Simulation summary

With DFT (r2SCAN), we obtain for Eu₂Mg₃H₁₀ in C2/m, No. 12 an energy above hull of 14 meV/atom, a cohesive energy of 2.62 eV/atom and a density of 3.89 g/cm³.

With r2SCAN+U, we obtain for Na₂Ni(SeO₄)₂·2H₂O in P1̄, No. 2 an energy above hull of 0.0 meV/atom and a density of 3.51 g/cm³.